Crystal, Space group, Theory, Result
PtPdNi₂, I4/mmm, DFT-PBE, unit cell volume 106.4 Å³; number of formula units Z 2
TaWN2, Imm2, DFT (r2SCAN), unit cell volume 167.4 Å³; number of atoms in the cell 16; volume per atom 10.46 Å³